* YBCO (YBa2Cu3O7): DFT-PBEsol volume of the conventional unit cell (Z = 1) 168.1 Å³, volume per atom 12.93 Å³
* B1 zirconium nitride: DFT-PBE volume of the conventional unit cell 97.86 Å³, number of formula units Z 4, volume per atom 12.23 Å³
* 1T-hafnium diselenide (P-3m1): optPBE-vdW volume of the conventional unit cell (3 atoms) 78.89 Å³
* EuPt4B (P6/mmm): PBE+U volume of the conventional unit cell (Z = 2) 203.4 Å³, volume per atom 16.95 Å³
* Rh3CuZn2 (Cmmm): PET-OMat-S (machine-learned potential) volume of the conventional unit cell (24 atoms) 325.9 Å³
* TiVNb2O8 (C222): DFT-PBE volume of the conventional unit cell 300.5 Å³, number of formula units Z 2, volume per atom 12.52 Å³
* TaNb3O8 (C2/m): DFT-PBE volume of the conventional unit cell 287.6 Å³, number of formula units Z 2, volume per atom 11.98 Å³
* Li4RuIrO6 (C2): DFT-PBE volume of the conventional unit cell (24 atoms) 221.2 Å³, volume per atom 9.218 Å³
* CsHSe (P21/m): SG4 volume of the conventional unit cell 200.1 Å³, number of atoms in the cell 6
* Mg2CdO3 (C2/c): DFT-r2SCAN volume of the conventional unit cell 256.3 Å³, number of atoms in the cell 24
* RbScHf2O6 (Amm2): DFT-PBE volume of the conventional unit cell (Z = 2) 283.6 Å³
* MgRh2Ge (Pnma): DFT-r2SCAN volume of the conventional unit cell 239.8 Å³, number of formula units Z 4
* GeSnSiN4 (I212121): DFT-PBEsol volume of the conventional unit cell 329.8 Å³, number of formula units Z 4
* Mg2CrMoO8 (I-4m2): DFT-PBE (remark: doubtful) volume of the conventional unit cell (24 atoms) 293.4 Å³
* LuGa2 (Imma): DFT-r2SCAN volume of the conventional unit cell (Z = 4) 228.2 Å³, volume per atom 19.02 Å³
* ZnAlSbTe (Pca21): r2SCAN+rVV10 volume of the conventional unit cell (Z = 4) 458.4 Å³, volume per atom 28.65 Å³
* nickel phosphate (Ni3(PO4)2) (R-3m): r2SCANh volume of the conventional unit cell (hexagonal axes, 39 atoms) 370.5 Å³
* LiCdPS4 (I-4): BEEF-vdW volume of the conventional unit cell (14 atoms) 339.3 Å³
* Ti2BiSb (P21): HSE12s volume of the conventional unit cell 161.0 Å³, number of atoms in the cell 8
* germanium (Ge) (P-3m1): DFT-r2SCAN volume of the conventional unit cell (20 atoms) 459.6 Å³
* La4Ti3O12 (R-3): DFT-r2SCAN volume of the conventional unit cell (hexagonal axes, Z = 3) 702.2 Å³
* SrMgCdP2 (C2/m): DFT-PBEsol volume of the conventional unit cell (Z = 4) 457.6 Å³
* Sc4PdCu2Ga (R-3m): DFT-PBEsol volume of the conventional unit cell (hexagonal axes) 413.8 Å³, number of formula units Z 3
* Cu2TiP2 (P-3m1): DFT-PBEsol volume of the conventional unit cell (Z = 1) 69.68 Å³
* YMnO3 (R3): DFT-PBE (remark: not the ground state) volume of the conventional unit cell (hexagonal axes, 30 atoms) 351.7 Å³
* TaNb2Co8Al (Cm): MACE-MPA-0 (machine-learned potential) volume of the conventional unit cell (Z = 2) 298.2 Å³, volume per atom 12.42 Å³
* NiCu6Sn2 (P3m1): DFT-r2SCAN volume of the conventional unit cell 121.2 Å³, number of atoms in the cell 9, volume per atom 13.47 Å³
* Bi2O2ICl (Pmma): r2SCAN+rVV10 volume of the conventional unit cell (12 atoms) 275.3 Å³, volume per atom 22.94 Å³
* YRe2SiC (Cmcm): DFT-PBEsol volume of the conventional unit cell 306.6 Å³, number of atoms in the cell 20, volume per atom 15.33 Å³
* MnCr6Ga6 (Immm): DFT-PBEsol volume of the conventional unit cell (Z = 2) 355.2 Å³
* Ba2PoTe4 (C2/m): r2SCAN+rVV10 volume of the conventional unit cell 562.1 Å³, number of formula units Z 2
* MgBe2N2 (P-3m1): DFT-r2SCAN volume of the conventional unit cell (5 atoms) 37.85 Å³